{"formula": "AlN2Y", "sg": "P4/mmm, No. 123", "xc": "SCAN", "conventional cell volume [Å³]": 48.20, "number of formula units Z": 1}
{"formula": "CaCs2O4Th", "sg": "P2/m, No. 10", "xc": "DFT-r2SCAN", "conventional cell volume (Z = 1) [Å³]": 159.3}
{"formula": "Be2Zn2Se3Te", "sg": "R3m", "xc": "DFT-PBEsol", "conventional cell volume (hexagonal axes, 24 atoms) [Å³]": 502.1}
{"formula": "SrCaNb2O7", "sg": "Cmcm", "xc": "DFT-r2SCAN", "conventional cell volume (44 atoms) [Å³]": 605.4, "volume per atom [Å³]": 13.76}
{"formula": "SrLa2Hg3", "sg": "P4/mmm", "xc": "PET-OMAD-S (machine-learned potential)", "conventional cell volume (6 atoms) [Å³]": 172.9}
{"formula": "In2K2O6Sn", "sg": "Cmcm, No. 63", "xc": "DFT-r2SCAN", "conventional cell volume (44 atoms) [Å³]": 682.0}
{"formula": "baddeleyite-type TiO2", "sg": "P21/c", "xc": "r²SCANh", "conventional cell volume [Å³]": 115.1, "number of formula units Z": 4}
{"formula": "dimanganese antimonide (Mn2Sb)", "sg": "P4/nmm, No. 129", "xc": "PET-OMat-S (machine-learned potential)", "remark": "not the ground state", "conventional cell volume [Å³]": 101.1, "number of formula units Z": 2, "volume per atom [Å³]": 16.84}
{"formula": "Fe6Ge5NdSn", "sg": "Cmcm, No. 63", "xc": "DFT-PBE", "conventional cell volume (52 atoms) [Å³]": 783.6}
{"formula": "ZrTi3O8", "sg": "C222", "xc": "r²SCAN+rVV10", "conventional cell volume [Å³]": 289.2, "number of formula units Z": 2}
{"formula": "C3Nb3Zr", "sg": "R3m, No. 160", "xc": "DFT-HSE06", "conventional cell volume (hexagonal axes) [Å³]": 268.8, "number of atoms in the cell": 21}
{"formula": "CdPbSnTe4", "sg": "R3m, No. 160", "xc": "rev-vdW-DF2", "conventional cell volume (hexagonal axes) [Å³]": 685.9, "number of formula units Z": 3}
{"formula": "uranium boron carbide (UBC)", "sg": "Cmcm, No. 63", "xc": "DFT-r2SCAN", "conventional cell volume [Å³]": 145.8, "number of formula units Z": 4, "volume per atom [Å³]": 12.15}
{"formula": "MnNi8O32Rh15", "sg": "P1, No. 1", "xc": "DFT-HSE06", "conventional cell volume (56 atoms) [Å³]": 607.6}
{"formula": "Zn2P", "sg": "C2/m", "xc": "DFT (LDA)", "conventional cell volume [Å³]": 174.5, "number of atoms in the cell": 12}
{"formula": "LuGaPb", "sg": "Imma", "xc": "DFT-PBE", "conventional cell volume (12 atoms) [Å³]": 302.6, "volume per atom [Å³]": 25.22}
{"formula": "alpha-cristobalite silicon(IV) oxide", "xc": "SCAN", "conventional cell volume (12 atoms) [Å³]": 172.9}
{"formula": "PSb3Sc4", "sg": "Cmmm, No. 65", "xc": "mBEEF", "conventional cell volume [Å³]": 377.0, "number of atoms in the cell": 16}
{"formula": "Cu8O32V7W", "sg": "P1, No. 1", "xc": "r²SCAN+U+rVV10", "conventional cell volume (Z = 1) [Å³]": 516.0}
{"formula": "Al2NP", "sg": "Cm, No. 8", "xc": "r²SCAN+D4", "conventional cell volume [Å³]": 233.3, "number of atoms in the cell": 16, "volume per atom [Å³]": 14.58}
{"formula": "Ba4Ca4F19H5Sr4", "sg": "C2, No. 5", "xc": "DFT-HSE06", "conventional cell volume [Å³]": 1076, "number of atoms in the cell": 72}
{"formula": "niobium(II) sulfide (NbS)", "sg": "Fm-3m, No. 225", "xc": "DFT-r2SCAN", "conventional cell volume [Å³]": 128.1, "number of formula units Z": 4}
{"formula": "lanthanum monobromide (LaBr)", "sg": "R-3m, No. 166", "xc": "r²SCAN+rVV10", "conventional cell volume (hexagonal axes, 12 atoms) [Å³]": 431.3, "volume per atom [Å³]": 35.94}
{"formula": "ZnCd3Te4", "sg": "P-43m", "xc": "Stillinger-Weber (force field)", "conventional cell volume [Å³]": 260.2, "number of formula units Z": 1}